At the DFT-r2SCAN level, InAlO2 (R-3m) shows a conventional cell volume (hexagonal axes) of 140.5 Å³, a number of atoms in the cell of 12 and a volume per atom of 11.71 Å³. According to DFT-PBEsol, CdY2Ag (P4/mmm, tetragonal) has a volume of the conventional unit cell of 96.10 Å³ and a number of atoms in the cell of 4. At the DFT-r2SCAN level, Er2SiO4S (Cmce, orthorhombic) shows a unit cell volume of 886.4 Å³ and a number of formula units Z of 8. According to DFT-PBEsol, RuAg (P4/mmm, tetragonal) has a unit cell volume of 29.88 Å³ and a number of atoms in the cell of 2. According to PET-MAD-S 1.6+D3(BJ) (machine-learned potential), Ba4SbTe2I (I4/mmm, tetragonal) has a unit cell volume of 696.2 Å³ and a number of atoms in the cell of 16. At the MACE-MPA-0 (machine-learned potential) level, La3YO6 (Cm, monoclinic) shows a conventional cell volume of 318.4 Å³ and a number of atoms in the cell of 20. At the r2SCAN+rVV10 level, holmium oxide telluride (I4/mmm, tetragonal) shows a cell volume (Z = 2) of 184.6 Å³. According to LC-ωPBE, Li2HgGeS2Te2 (C2, monoclinic) has a conventional cell volume (16 atoms) of 394.5 Å³. According to DFT-PBEsol, Ir4RhAl5 (P4/mmm, tetragonal) has a unit cell volume (Z = 1) of 133.2 Å³. At the DFT-r2SCAN level, SnSi2 (I4/mmm, tetragonal) shows a volume of the unit cell of 119.2 Å³ and a number of formula units Z of 2. According to PET-MAD-S 1.6 (machine-learned potential), CaPd2As4 (I4/mmm, tetragonal) has a volume of the unit cell of 316.8 Å³ and a number of formula units Z of 2. At the DFT-r2SCAN level, LaSc3O6 (Pc, monoclinic) shows a unit-cell volume (Z = 8) of 984.8 Å³ and a volume per atom of 12.31 Å³. According to DFT-r2SCAN, Tm3Al2 (P42/mnm, tetragonal) has a unit cell volume (20 atoms) of 489.6 Å³. At the DFT-PBEsol level, MgMn2HgTe4 (Pm, monoclinic) (remark: not the ground state) shows a unit cell volume of 256.1 Å³ and a number of formula units Z of 1. According to DFT-r2SCAN, Mn14FeCo (P4/mmm, tetragonal) has a cell volume of 220.0 Å³ and a number of formula units Z of 1. According to MACE-MPA-0 (machine-learned potential), TaIrRhZn (Imm2) has a conventional cell volume (Z = 2) of 119.4 Å³ and a volume per atom of 14.93 Å³. According to PBEsol+D3, LaAlSe3 (R-3c, rhombohedral) has a volume of the conventional unit cell (hexagonal axes) of 703.5 Å³ and a number of formula units Z of 6. At the PET-OMat-S+D3(BJ) (machine-learned potential) level, CuIn5Te8 (C2, monoclinic) shows a unit cell volume of 934.4 Å³ and a number of atoms in the cell of 28. At the DFT-r2SCAN level, MgInNO (Pmc21, orthorhombic) shows a unit cell volume (Z = 2) of 111.4 Å³. According to LAK, CaAl4 (I4/mmm, tetragonal) has a unit cell volume of 208.7 Å³ and a number of formula units Z of 2. According to SevenNet-0 (machine-learned potential), ScFeO3 (R-3) has a unit-cell volume (hexagonal axes, Z = 6) of 338.3 Å³. According to MS2, B2 NiGa (Pm-3m, cubic) has a cell volume V of 23.64 Å³, a number of atoms in the cell of 2 and a volume per atom of 11.82 Å³. According to r2SCAN+rVV10, beta-uranyl dihydroxide has a volume of the unit cell (Z = 4) of 341.6 Å³. At the DFT-r2SCAN level, V2MoRh (P4/mmm, tetragonal) shows a conventional cell volume of 55.44 Å³ and a number of formula units Z of 1. According to DFT-r2SCAN, SnPbS2 (R-3m) has a cell volume V (hexagonal axes) of 307.4 Å³ and a number of formula units Z of 3. At the DFT-r2SCAN level, InGaAl4As6 (C222, orthorhombic) shows a unit cell volume of 568.4 Å³ and a number of atoms in the cell of 24. At the DFT-r2SCAN level, mixed-valence perovskite CsAuI3 shows a cell volume of 857.2 Å³ and a number of formula units Z of 4. According to DFT-PBEsol, Ba2Au4CuGe3 (P-4m2, tetragonal) has a volume of the conventional unit cell (Z = 1) of 215.6 Å³. At the AM05 level, LaLuNSeF (C2/m, monoclinic) shows a unit-cell volume (20 atoms) of 405.2 Å³ and a volume per atom of 20.26 Å³. At the DFT-r2SCAN level, Ti2NbAl (Fm-3m, cubic) shows a cell volume of 267.7 Å³, a number of formula units Z of 4 and a volume per atom of 16.73 Å³. According to DFT-PBEsol, TaVMn2Co4 (P4/mmm, tetragonal) has a cell volume of 96.24 Å³ and a number of formula units Z of 1. At the HSEsol level, MgCd16Zn7Se16S8 (Pm) shows a unit-cell volume (48 atoms) of 1194 Å³ and a volume per atom of 24.88 Å³.